{"compound": "a-Ga0.8Al0.2O1.5 in contact with GaN", "method": "r2SCAN with hybrid band edges", "remark": "a learned potential made the glass", "hole barrier [eV]": 1.264}
{"compound": "Cr3Ag on amorphous Al2O3", "method": "r2SCAN with HSE06 band edges", "remark": "a learned potential made the glass; doubtful", "hole barrier [eV]": 4.258}
{"compound": "film of crystalline W3Hf on a-HfO2, with 7 interfacial O atoms per nm²", "method": "r2SCAN with HSE06 band edges", "remark": "a learned potential made the glass; doubtful", "hole barrier [eV]": 3.926}
{"compound": "film of Ti3Ni on a-Al2O3", "method": "r2SCAN with HSE06 band edges", "remark": "a learned potential made the glass; doubtful", "hole barrier [eV]": 4.718}